First-principles data

When a 2D sheet of O2 Sr1 Tl2 (#166) (number of layers: 3) is calculated with MACE-MPA-0+D3(BJ) (machine-learned potential), the cleaving energy is 0.4 J m-2.